Computed values

Mg1 Pt4 Zn1 Zr2 (#166)
functional: DFT (r2SCAN)
electronic DOS in a window of about ±0.2 eV centered on the Fermi energy: 0.492 states/eV per atom

In1 Nb1 S2 (11-20) (#187), 6.6 Å film
functional: hybrid DFT (HSE06)
electronic DOS in a window of about ±0.2 eV centered on the Fermi energy: 0.264 states/eV per atom